DFT results

LiSrTiF6 (Cc) by r2SCAN+U -> energy above the hull (EAH) 18 meV atom⁻¹, density 3.43 g/cm³